formula; symmetry; theory; remark; result
Cs3Ag2I; P4/mmm; MACE-MPA-0 (machine-learned potential); -; volume of the conventional unit cell (Z = 1) 285.6 Å³
In3Ga2P2As3; C2; PET-MAD-S 1.6 (machine-learned potential); -; conventional cell volume (20 atoms) 499.9 Å³
NbLaO4; P-4m2; CHGNet 0.3.0 (machine-learned potential); -; "unit-cell volume 77.06 Å³; number of formula units Z 1; volume per atom 12.84 Å³"
MgMnCoPt; P42/mmc; MACE-MPA-0 (machine-learned potential); -; "unit cell volume 113.0 Å³; number of formula units Z 2"
In9Ni4Sc11; Cmmm; r2SCAN meta-GGA; -; volume of the unit cell (48 atoms) 960.0 Å³
Zn2SiO4; Pbam; rigid-ion Morse (force field); -; "volume of the unit cell 128.4 Å³; number of atoms in the cell 14"
In3Al; P63/mmc; HSE06 hybrid DFT; -; unit cell volume (8 atoms) 196.3 Å³
In3Al2P4As; R3m; r2SCAN meta-GGA; -; "cell volume V (hexagonal axes) 722.5 Å³; number of formula units Z 3"
Zr4N3; P63/mmc; GGA-PBEsol; -; cell volume V (14 atoms) 190.8 Å³
1T-TiTe2; P-3m1; optB88-vdW; -; "unit cell volume 82.47 Å³; number of atoms in the cell 3; volume per atom 27.49 Å³"
CsCl-type HgCa; Pm-3m; SevenNet-l3i5 (machine-learned potential); -; cell volume V (2 atoms) 55.24 Å³
Cd3Mg2Te5; R3m; WC; -; "unit cell volume (hexagonal axes) 1027 Å³; number of formula units Z 3"
Rb2Pt3S4; Fmmm; HSE06 hybrid DFT; -; "unit-cell volume 933.8 Å³; number of atoms in the cell 36"
Ca3SrO4; C2/m; r2SCAN meta-GGA; -; "conventional cell volume 234.1 Å³; number of atoms in the cell 16"
TiMgCl6; P-31m; r²SCAN+rVV10; -; "unit-cell volume (8 atoms) 198.0 Å³; volume per atom 24.75 Å³"
LaNiSnH2; P63/mmc; r2SCAN meta-GGA; -; "cell volume V 148.0 Å³; number of atoms in the cell 10"
Au4TiHf; P4/mmm; r2SCAN meta-GGA; -; "unit cell volume 106.0 Å³; number of atoms in the cell 6"
TiMnI2Cl2; P-3m1; r²SCAN+U+rVV10; -; "cell volume 169.8 Å³; number of atoms in the cell 6; volume per atom 28.30 Å³"
CdZn4Mg6Si; Cmmm; r2SCAN meta-GGA; -; unit-cell volume (24 atoms) 434.1 Å³
La4NS3; I4/mmm; r2SCAN meta-GGA; -; "volume of the conventional unit cell (Z = 2) 383.5 Å³; volume per atom 23.97 Å³"
Zn2SSe; P3m1; Stillinger-Weber (force field); -; "cell volume 341.2 Å³; number of atoms in the cell 16"
InNi2Sb; P21; MACE-MPA-0 (machine-learned potential); doubtful: it relaxed to a cell whose proportions differ from the given one's by over 8%; unit-cell volume (Z = 2) 134.4 Å³
Ta2Mg3O8; R-3m; PET-OMAD-S+D3(BJ) (machine-learned potential); -; volume of the unit cell (hexagonal axes, 39 atoms) 455.9 Å³
zinc-blende HgSe; -; PET-MAD-S 1.6 (machine-learned potential); -; conventional cell volume (Z = 4) 238.5 Å³